Q: What does PET-OMat-S (machine-learned potential) give for Ni3Sn (space group R-3m)?
A: The unit-cell volume (hexagonal axes, 12 atoms) is 169.1 Å³ and the volume per atom is 14.09 Å³.

Q: What does DFT (r2SCAN) give for Cs2ZnH4 (space group I4/mmm)?
A: The cell volume (Z = 2) is 257.6 Å³ and the volume per atom is 18.40 Å³.

Task: estimate the PET-OMat-S (machine-learned potential) result for Mg4STe3 (space group R3m).
Answer: unit cell volume (hexagonal axes) 754.2 Å³ and number of formula units Z 3

Task: estimate the DFT (PBEsol) result for Ti2NbCN2 (space group P-3m1).
Answer: unit-cell volume 59.46 Å³ and number of atoms in the cell 6

Q: What does WC give for CaCuO2 (space group P4/mmm)?
A: The unit cell volume (4 atoms) is 46.29 Å³.

Q: What does DFT (r2SCAN) give for FePd2 (space group I4/mmm)?
A: The cell volume is 84.96 Å³, the number of atoms in the cell is 6 and the volume per atom is 14.16 Å³.

Q: What does DFT (r2SCAN) give for 2H-BaMnO3 (space group P63/mmc)?
A: The unit cell volume (Z = 2) is 135.8 Å³.

Task: estimate the MACE-MPA-0 (machine-learned potential) result for Cs3Sr (space group Pm-3m).
Answer: unit cell volume 384.1 Å³ and number of atoms in the cell 4

Task: estimate the r2SCAN+rVV10 result for La3AlO (space group Pm-3m).
Answer: unit cell volume (5 atoms) 126.4 Å³

Q: What does r2SCAN+rVV10 give for URu3C (space group Pm-3m)?
A: The unit cell volume (Z = 1) is 70.80 Å³.

Task: estimate the HISS result for SrYB2O6 (space group R-3).
Answer: unit-cell volume (hexagonal axes, 30 atoms) 396.8 Å³

Q: What does HSE06+D3 give for SnICl (space group Pnma)?
A: The cell volume (12 atoms) is 357.8 Å³.